- NiCu [P63/mmc]: r2SCAN meta-GGA axial strain ε_a (%) at a volume strain of 1% 0.33, percentage change in lattice constant c for a volume change of 1% 0.34
- LaIr2As2 [P4/nmm]: r2SCAN meta-GGA axial strain ε_a (%) at a volume strain of 1% 0.37, percentage change in lattice constant c for a volume change of 1% 0.27